First-principles data

DFT (r2SCAN) predicts that tetragonal Hf2Pd9Ag [No. 123] has a mean imaginary part of the interband dielectric function from 800 to 2500 nm of 23. DFT (r2SCAN) gives orthorhombic Sc2Mn3Co [No. 63] a net magnetic moment μ of 0.41 μ_B/atom. r2SCAN+SOC predicts that rhombohedral LaAgSeTe [No. 166] has a heat of formation of -1.38 eV/atom. DFT (r2SCAN) gives the (103) tetragonal NdAg2Ge2 surface [No. 139] (Ag termination above Ge) a mean tensile surface stress (τ11 + τ22)/2 of 1.0 N/m. DFT (r2SCAN) gives trigonal SiGe4C [No. 156] (at 6 GPa) (remark: without LO-TO splitting) a highest-frequency Γ mode without LO–TO splitting of 676 cm-1. r2SCAN+SOC gives electrons in the conduction band of cubic PrRh3C [No. 221] (remark: The undoped crystal's own electrons and holes change the coefficient by 10 μV/K or more up to 10²¹ per cm³ at 300 K, up to 10²¹ at 600 K and up to 10²¹ at 900 K, and the second set's often at heavier doping and lower temperature too. Those values hang on the overlap, and on giving electrons and holes the same relaxation time. r2SCAN can close a real gap. In the DFT code and without spin-orbit coupling, HSE06 gives these bands no gap) a thermoelectric power (TEP) at 300 K with doping of 1e+18 per cubic centimetre of -6 uV/K, a thermoelectric power (TEP) at 300 K with doping of 1e+19 per cubic centimetre of -6 uV/K, a thermoelectric power (TEP) at 300 K with doping of 1e+20 per cubic centimetre of -6 uV/K and a thermoelectric power (TEP) at 300 K with doping of 1e+21 per cubic centimetre of -7 uV/K. r2SCAN+rVV10 predicts that P4/nmm HfSiS(001) on Fm-3m Cu(110), fit 3 has an interfacial work of separation of 1.35 J/m², a shortest distance across the interface of 2.30 Å and a work function of HfSiS minus that of Cu of 0.235 eV. r2SCAN with HSE06 band edges gives an Al dopant on a Mg site in double perovskite calcium magnesium tungstate (remark: further charges may be stable) a spectral width of the emission at T = 300 K (h⁺ capture, initial q = 0) of 0.68 eV.